DFT results

a learned potential, harmonic, on a structure that the potential relaxed and DFT didn't predicts that CuPtO2 (Pmmm) has a lowest Γ-point optical phonon frequency from a machine-learned potential (negative if imaginary) of 154 1/cm, an ω_max(Γ) (MLIP, no LO-TO splitting) of 632 1/cm, a phonon ω_min over cell-doubling q (ML potential, < 0 if imaginary) of -5 1/cm and a highest phonon wavenumber calculated with a machine-learning force field of 668 1/cm.